DFT (r2SCAN) predicts that Sr2SnO2S2 (space group C2/m) has an rms displacement of Sr along the a axis at 298 K of 0.104 Å, an RMS atomic displacement (Sr, b axis, 298 K) of 0.089 Å, a u$_{rms}$,∥c(Sr, 298 K) of 0.095 Å, an rms displacement of Sn along the a axis at 298 K of 0.069 Å, an RMS atomic displacement (Sn, b axis, 298 K) of 0.092 Å and a u$_{rms}$,∥c(Sn, 298 K) of 0.094 Å.
DFT (r2SCAN) gives orthorhombic BaNiNpS$_3$ (space group Cmcm) an rms displacement of Ba along the a axis at 298 K of 0.082 Å, an RMS atomic displacement (Ba, b axis, 298 K) of 0.094 Å, a u$_{rms}$,∥c(Ba, 298 K) of 0.131 Å, an rms displacement of Ni along the a axis at 298 K of 0.111 Å, an RMS atomic displacement (Ni, b axis, 298 K) of 0.103 Å and a u$_{rms}$,∥c(Ni, 298 K) of 0.092 Å.
r²SCAN+rVV10 gives RbTbS2 (space group R-3m) a u$_{rms}$,∥c(Rb, 298 K) of 0.107 Å, a u$_{rms}$ of Rb perpendicular to c at 298 K of 0.127 Å, a u$_{rms}$,∥c(Tb, 298 K) of 0.093 Å, a u$_{rms}$ of Tb perpendicular to c at 298 K of 0.081 Å, a u$_{rms}$,∥c(S, 298 K) of 0.092 Å and a u$_{rms}$ of S perpendicular to c at 298 K of 0.091 Å.
r²SCAN+U gives triclinic K$_2$Fe(SO$_4$)$_2$·2H$_2$O (space group P-1) an rms displacement of H along the a axis at 298 K of 0.189 Å, an RMS atomic displacement (H, b axis, 298 K) of 0.212 Å, a u$_{rms}$,∥c(H, 298 K) of 0.184 Å, an rms displacement of S along the a axis at 298 K of 0.094 Å, an RMS atomic displacement (S, b axis, 298 K) of 0.113 Å and a u$_{rms}$,∥c(S, 298 K) of 0.120 Å.
DFT (r2SCAN) predicts that orthorhombic perovskite cupric selenite has an rms displacement of O along the a axis at 298 K of 0.095 Å, an RMS atomic displacement (O, b axis, 298 K) of 0.087 Å and a u$_{rms}$,∥c(O, 298 K) of 0.101 Å.
DFT (r2SCAN) predicts that monoclinic Zn$_3$Mo$_2$O$_9$ (space group P2$_1$/m) has an rms displacement of Zn along the a axis at 298 K of 0.106 Å, an RMS atomic displacement (Zn, b axis, 298 K) of 0.098 Å, a u$_{rms}$,∥c(Zn, 298 K) of 0.105 Å, an rms displacement of Mo along the a axis at 298 K of 0.091 Å, an RMS atomic displacement (Mo, b axis, 298 K) of 0.084 Å and a u$_{rms}$,∥c(Mo, 298 K) of 0.091 Å.
r²SCAN+U predicts that hexagonal Ba$_3$Fe$_2$WO$_9$ (space group P6$_3$mc) has a u$_{rms}$,∥c(Ba, 298 K) of 0.086 Å, a u$_{rms}$ of Ba perpendicular to c at 298 K of 0.080 Å, a u$_{rms}$,∥c(Fe, 298 K) of 0.066 Å, a u$_{rms}$ of Fe perpendicular to c at 298 K of 0.071 Å, a u$_{rms}$,∥c(W, 298 K) of 0.058 Å and a u$_{rms}$ of W perpendicular to c at 298 K of 0.063 Å.
DFT (r2SCAN) gives tetragonal Tc$_5$Si$_3$ (space group I4/mcm) a u$_{rms}$,∥c(Tc, 298 K) of 0.071 Å, a u$_{rms}$ of Tc perpendicular to c at 298 K of 0.060 Å, a u$_{rms}$,∥c(Si, 298 K) of 0.094 Å and a u$_{rms}$ of Si perpendicular to c at 298 K of 0.060 Å.